Computed values

r²SCAN+rVV10 with HSE06 band edges gives a film of hexagonal MoS2(0001) on ZnF2(101) a valence band offset of the film with respect to the substrate of 3.94 eV and a conduction band offset of the film with respect to the substrate of -0.771 eV.

r²SCAN+rVV10 with HSE06 band edges predicts that a film of CdTe(110) on hexagonal CdS(11-20) has a valence band offset of the film with respect to the substrate of 1.10 eV and a conduction band offset of the film with respect to the substrate of 0.20 eV. As measured, the interface of CdTe with CdS has a valence band offset of 0.94 eV (in size) and a conduction band offset of 0.03 eV (CdTe's edge is the higher, approximate, actual solar-cell interface).

r²SCAN+rVV10 with HSE06 band edges predicts that a film of LiZnP(110) on SiSe2(010) has a valence band offset of the film with respect to the substrate of 1.85 eV and a conduction band offset of the film with respect to the substrate of 1.05 eV.

r²SCAN+rVV10 with HSE06 band edges predicts that P2/c MgWO4(110) on Ia-3 In2O3(110) has a valence band offset of the film with respect to the substrate of -0.350 eV and a conduction band offset of the film with respect to the substrate of 1.86 eV.

r²SCAN+rVV10 with HSE06 band edges gives a film of CaI2(0001) on ScAlN2(100) [wurtzite (11-20)] a valence band offset of the film with respect to the substrate of -3.10 eV and a conduction band offset of the film with respect to the substrate of -3.03 eV.

r²SCAN+rVV10 gives a film of AlP(110) on SiGe(110), fit 2 (remark: this method missed its lab check) a valence band offset of the film with respect to the substrate of -1.40 eV and a conduction band offset of the film with respect to the substrate of -0.21 eV.

r²SCAN+rVV10 with HSE06 band edges gives a film of GaS(0001) on hexagonal MoTe2(0001) a valence band offset of the film with respect to the substrate of -0.976 eV and a conduction band offset of the film with respect to the substrate of 0.0927 eV.

r²SCAN+rVV10 with HSE06 band edges predicts that C2/m ZnV2O6(201) on Fm-3m HfO2(111) has a valence band offset of the film with respect to the substrate of -0.444 eV and a conduction band offset of the film with respect to the substrate of -2.29 eV.

r²SCAN+rVV10 with HSE06 band edges predicts that a film of cubic ZnS(110) on Mg2Ge(110) has a valence band offset of the film with respect to the substrate of -2.15 eV and a conduction band offset of the film with respect to the substrate of 0.84 eV.

r²SCAN+rVV10 with HSE06 band edges predicts that P63/mmc BN(0001) on Pnma GeS(100) has a valence band offset of the film with respect to the substrate of -1.57 eV and a conduction band offset of the film with respect to the substrate of 2.26 eV.

r²SCAN+rVV10 with dielectric-dependent hybrid r²SCAN band edges predicts that I-42d ZnGeAs2(100) on P-4m2 AlInP2(001) [zincblende (100)], fit 3 (remark: not checked against measurements) has a valence band offset of the film with respect to the substrate of 0.85 eV and a conduction band offset of the film with respect to the substrate of -0.55 eV.

r²SCAN+rVV10 with HSE06 band edges gives a film of Li2ZrF6(10-10) on AlF3(11-20), fit 3 a valence band offset of the film with respect to the substrate of 0.535 eV and a conduction band offset of the film with respect to the substrate of -1.23 eV.